Computed values

| compound | symmetry | case | method | remark | result |
|---|---|---|---|---|---|
| BeSeO4 | I-4 | - | r2SCAN+rVV10, quasi-harmonic to first order | - | direction-averaged linear expansion coefficient α_L(300 K) computed with the r2SCAN functional 11.7 ppm/K; thermodynamic Gruneisen parameter γ_th at T = 300 K from the r2SCAN meta-GGA 0.53; thermal pressure coefficient αK_T at 300 K calculated with r²SCAN 1.11 MPa/K; linear thermal expansion coefficient along the a axis at 300 K (r2SCAN) 19.1 ppm/K; r2SCAN lattice thermal expansion coefficient (1/b)(db/dT) at 300 K 19.1 ppm/K; r²SCAN linear thermal expansion coefficient α_c at 300 K -3.0 ppm/K |
| AlAgPd4 | P4/mmm | - | r2SCAN meta-GGA | - | avg. Bader vol. (Pd) 17.2 Å³; avg. Bader vol. (Ag) 15.7 Å³; avg. Bader vol. (Al) 5.2 Å³ |
| In3Pt12V | P4/mmm | - | r2SCAN with spin–orbit coupling | - | magnetic anisotropy energy density 1.20 MJ/m³ |
| AgTa2F12 | P-1 | - | r2SCAN+rVV10 and HSE06 | - | ε_∞ 2.36; lattice contribution to the permittivity ε_latt 3.52; refractive index 1.54; optical anisotropy Δn 0.084; below-bandgap Fresnel reflectance 0.045; α_e 15.6 Å³ per formula unit |
| CdCuLaAs2 | P3m1 | - | vdW-DF2 | without LO-TO splitting | highest phonon wavenumber at q = 0 (without LO–TO splitting) 159 1/cm |
| Ag2Na4SbP | Amm2 | - | r2SCAN meta-GGA | - | electron density-of-states effective mass 0.50 m_0; 300 K effective density of conduction-band states N_C 9e+18 per cm³; spacing of the two lowest CBs 0.06 eV; valence-band hole effective mass 0.66 m_0; density of states effective mass of holes 0.72 m_0; VB effective density of states at 300 K 1.5e+19 per cm³ |
| NbLa3O7 | Pnma | at 300 K | r2SCAN meta-GGA | - | 100 × F_cubic/F_harmonic at classical thermal displacements 15; four-phonon percentage of the total scattering rate of heat-carrying phonons 18; tunnelling contribution as a percentage of thermal conductivity 37 |
| ZnY3 | P4/mmm | - | r2SCAN meta-GGA | - | formation energy relative to the convex hull 51 meV atom⁻¹; cohesive energy per atom 3.61 eV per atom; density 4.88 g/cm^3 |
| Sr2Ag2NiO2Se2 | I4/mmm | - | HSE06 hybrid DFT | - | calculated bandgap energy 1.71 eV |
| RhLi3 | Fm-3m | - | r2SCAN meta-GGA | - | density 3.85 g/cm^3; energy relative to competing phases 112 meV atom⁻¹; cohesive energy per atom 2.55 eV per atom; total density of states (TDOS) at E_F 0.219 per eV per atom |
| SnGe2STe2 | Pm | Li substitutional on Sn (next to 3 S and 3 Te), 1 in 4 | r2SCAN meta-GGA | doubtful: the result may have an error that comes from the set-up or the analysis | average nearest-neighbor distance at the 6-coordinate dopant site 3.052 Å |
| Sc2FeAu | P4/mmm | - | r2SCAN with spin–orbit coupling | - | orbital moment per Au atom (M ∥ c) 0.008 μ_B; Au orbital magnetic moment (spin quantization axis along a) 0.016 μ_B |